First-principles data

r²SCAN gives tetragonal CaCoRuAs$_2$ (calcium cobalt ruthenium arsenide) (space group I$\bar{4}$m2) an interband ε2 (3 eV) of 7.7 and an interband ε2 (5 eV) of 9.6.

r2SCAN+rVV10 gives monoclinic Rb$_2$BiScTe$_4$ (rubidium bismuth scandium telluride) (space group P2/m) a theoretical band gap of 1.8 eV.

r2SCAN+rVV10 with HSE06 band edges predicts that an InGaSb$_2$ (100) [zincblende (110)]/ScVO$_4$ (100) heterostructure has a valence offset (film less substrate) of 3.91 eV.

r²SCAN gives Fe3Au4 (space group I4/mmm) a volume of 15 Å³/atom.